| Formula | Space group | Method | Result |
|---|---|---|---|
| orthorhombic chromium(VI) sulfide | Pnnm, No. 58 | DFT-r2SCAN | volume of the conventional unit cell 291.7 Å³; number of formula units Z 4; volume per atom 18.23 Å³ |
| Hf3Nb2C2N3 | Imm2 | PET-OMat-S (machine-learned potential) | volume of the unit cell 233.9 Å³; number of atoms in the cell 20 |
| tetragonal Cd2HgTe3 | I-4m2, No. 119 | DFT-PBE | volume of the conventional unit cell 437.7 Å³; number of atoms in the cell 12; volume per atom 36.47 Å³ |
| tetragonal CsNaF2 | P4/mmm, No. 123 | PET-MAD-S 1.6 (machine-learned potential) | volume of the conventional unit cell 88.20 Å³; number of atoms in the cell 4 |
| monoclinic Ag2Ga2TeS3 | C2, No. 5 | r²SCAN+rVV10 | volume of the unit cell 370.4 Å³; number of formula units Z 2; volume per atom 23.15 Å³ |
| orthorhombic indium orthoniobate | Pnc2, No. 30 | DFT-r2SCAN | unit cell volume (12 atoms) 145.9 Å³ |
| hexagonal Lu2Ni2Te | P-6m2, No. 187 | DFT-PBEsol | volume of the conventional unit cell 102.5 Å³; number of formula units Z 1 |
| monoclinic Rb2NaInCl4 | P2/m, No. 10 | PET-OMat-S (machine-learned potential) | conventional cell volume (Z = 1) 264.3 Å³ |